Simulation summary

Calculations on a bilayer of ZrTe2 with r2SCAN+rVV10 (remark: this method failed a lab check: work of separation) yield a work of adhesion (Wad) of 0.328 J m-2.
With r2SCAN+rVV10, we obtain for the AgScSe2(10-10)/strontium indate (100) interface an ideal work of separation (W_sep) of 1.07 J m-2, a minimum interfacial distance of 1.85 Å and a potential step due to the interface dipole of 3.02 eV.
Calculations on the strontium(001)/B-ended scandium diboride (0001) interface with r2SCAN+rVV10 yield a separation work of 2.91 J m-2, a work of adhesion (lesser of the work of separation and twice the metal surface energy) of 0.84 J m-2, an equilibrium contact angle of 0 ° and an interfacial distance of 2.14 Å.
Calculations on the dititanium nitride (210)/magnesium(0001) interface, coincidence cell 2 with r2SCAN+rVV10 yield an ideal work of separation (W_sep) of 2.47 J m-2, a minimum interfacial distance of 2.17 Å and a ΔΦ (film relative to the substrate) of 0.126 eV.
With r2SCAN+rVV10, we obtain for Co(0001) on CaO(110) (rock salt structure) (remark: this method failed a lab check: a work of adhesion's change between two substrates) a separation work of 1.65 J m-2, a work of adhesion (lesser of the work of separation and twice the metal surface energy) of 1.65 J m-2 and an equilibrium contact angle of 111 °.
With r2SCAN+rVV10, we obtain for Cmce Ga(001) on P63/mmc BN(0001) (remark: this method failed a lab check: work of separation) an ideal work of separation (W_sep) of 0.364 J m-2.
Calculations on the Ti3Ge(100)/ferroelectric orthorhombic hafnium oxide (100) interface with r2SCAN+rVV10 (remark: this method failed a lab check: work of separation) yield an ideal work of separation (W_sep) of 2.61 J m-2.
Calculations on the lanthanum oxysulfide (0001)/La3TaO7(110) interface with r2SCAN+rVV10 yield an ideal work of separation (W_sep) of 1.03 J m-2, a minimum interfacial distance of 2.28 Å and a potential step due to the interface dipole of 1.37 eV.
With r2SCAN+rVV10, we obtain for R-3m CuRhO2(10-14) on I41/amd LuVO4(100) an ideal work of separation (W_sep) of 0.805 J m-2, a minimum interfacial distance of 1.98 Å and a potential step due to the interface dipole of 0.171 eV.
Calculations on the Si3Ge(112) [diamond structure (110)]/copper gallium sulfide (110) interface with r2SCAN+rVV10 yield an ideal work of adhesion of 2.02 J m-2 and a minimum distance across the interface of 2.22 Å.
With r2SCAN+rVV10, we obtain for the Bi2Te2S(0001)/aluminum carbide (0001) interface an ideal work of separation (W_sep) of 0.365 J m-2, a minimum interfacial distance of 3.21 Å and a potential step due to the interface dipole of 0.681 eV.
With r2SCAN+rVV10, we obtain for P21/m Ta2Se3(10-1) on Amm2 BaTiO3(010) (remark: this method failed a lab check: work of separation) an ideal work of separation (W_sep) of 0.669 J m-2.